With PET-OMat-S (machine-learned potential), we obtain for Cr₃Pb₃STe₅ (space group #8) a volume of the unit cell (Z = 2) of 683.3 Å³.
Calculations on CdSiN₂ (space group #160) with PET-MAD-S 1.6+D3(BJ) (machine-learned potential) yield a volume of the unit cell (hexagonal axes, 12 atoms) of 143.5 Å³.
With PBEsol, we obtain for ordered LaPtSb₀.₅P₀.₅ (space group #156) a volume of the unit cell of 136.4 Å³ and a number of atoms in the cell of 6.
Calculations on LaLuSe₃ (space group #62) with r2SCAN yield a volume of the unit cell (20 atoms) of 551.2 Å³.
Calculations on BaCeUS₆ (space group #163) with r²SCAN+rVV10 yield a volume of the unit cell of 533.2 Å³ and a number of formula units Z of 2.
Calculations on Li₅Mn₇Ge₄ (space group #215) with PBE yield a volume of the unit cell (Z = 1) of 207.8 Å³.
With PBEsol, we obtain for Hf₃ZrSi₄C₈ (space group #8) a volume of the unit cell of 403.7 Å³ and a number of formula units Z of 2.
Calculations on W5Si3 (space group P4/nmm) with r2SCAN yield a volume of the unit cell of 231.8 Å³, a number of atoms in the cell of 16 and a volume per atom of 14.49 Å³.
With r2SCAN, we obtain for SrHf2N3 (space group Immm) a volume of the unit cell of 159.4 Å³, a number of formula units Z of 2 and a volume per atom of 13.28 Å³.
With LDA, we obtain for In₂AlSb₃ (space group #8) a volume of the unit cell of 764.3 Å³ and a number of atoms in the cell of 24.
With rev-vdW-DF2, we obtain for Cu₃HfTe₄ (space group #26) a volume of the unit cell (Z = 2) of 392.2 Å³.
Calculations on Zr₆RuIn (space group #148) with r2SCAN yield a volume of the unit cell (hexagonal axes) of 519.1 Å³ and a number of atoms in the cell of 24.